Simulation summary

| compound | symmetry | system | functional | result | experiment |
|---|---|---|---|---|---|
| ScAuAl4Ge2 | R-3m | - | DFT-r2SCAN | ε2^inter(3 eV) 16; ε2^inter(5 eV) 11 | - |
| AgIn2AlSb2Te2 | #115 | - | r2SCAN+rVV10 | crystal density 5.49 g/cm^3; E_hull (compound itself excluded from the hull) 37 meV atom⁻¹; cohesive energy Ec 3.11 eV/atom | - |
| Y2Mg3Zn2 | #12 | - | DFT-r2SCAN | stiffness matrix element C11 49.9 GPa; stiffness matrix element C12 49.8 GPa; stiffness matrix element C13 40.5 GPa; stiffness matrix element C22 72.9 GPa; stiffness matrix element C23 43.6 GPa; stiffness matrix element C33 76.1 GPa | - |
| GaN/AlN heterojunction on a (0001) AlN substrate | - | - | HSE06 with spin–orbit coupling | conduction-band offset (second layer minus the first layer) 1.418 eV; calculated band gap of the first layer 3.325 eV; calculated band gap of the second layer 5.636 eV | the interface of AlN with GaN: conduction band offset 2 eV (in size, (0001) face) |
| Cu2WMoO8 | #1 | neutral O vacancy (V_O), under oxygen-rich conditions | DFT-r2SCAN | E_form 2.72 eV | - |
| Sc2FeRu3 | #166 | - | DFT-r2SCAN | hyperbolic bandwidth 0.00 eV; mean imaginary part of the interband dielectric function from 800 to 2500 nm 60 | - |
| Fe2Al9 | #14 | - | DFT-r2SCAN | F_vib including zero-point energy at 50 K 46 meV atom⁻¹; F_vib including zero-point energy at 100 K 44 meV atom⁻¹; F_vib including zero-point energy at 200 K 33 meV atom⁻¹; F_vib including zero-point energy at 298 K 12 meV atom⁻¹; F_vib including zero-point energy at 600 K -92 meV atom⁻¹; F_vib including zero-point energy at 1000 K -288 meV atom⁻¹ | - |
| SO2 | Aea2 | at 1 GPa | BEEF-vdW | calculated minimum direct band gap 3.376 eV | - |
| CuPt-ordered Ga2AsP | #160 | substitutional Cr impurity at the Ga site (Cr_Ga), Wyckoff site 3a, (x, y, z) = (0, 0, 0), atomic chemical potentials minimizing the defect formation energy | r2SCAN with HSE06 band edges | formation energy at the VBM for charge state +1 1.29 eV; formation energy at the VBM for charge state 0 1.61 eV; formation energy at the VBM for charge state -1 2.60 eV; formation energy at the VBM for charge state -2 4.29 eV | - |
| Zr3Pd5AuAl3 | Imm2 | - | DFT-r2SCAN | density of states N(E) averaged over approximately EF ± 0.4 eV 0.522 states/eV per atom; highest Γ-point phonon frequency of the simulation cell 275.9 cm⁻¹ | - |
| CeIrIn | #189 | - | DFT-r2SCAN | DOS(EF) (with SOC) 1.26 per eV per atom | - |
| Ba3Rh(BO3)3 | #148 | - | DFT-r2SCAN | mean atoms-in-molecules (AIM) basin volume for Ba 22.9 Å³; mean atoms-in-molecules (AIM) basin volume for Rh 12.3 Å³; mean atoms-in-molecules (AIM) basin volume for B 1.5 Å³; mean atoms-in-molecules (AIM) basin volume for O 14.0 Å³ | - |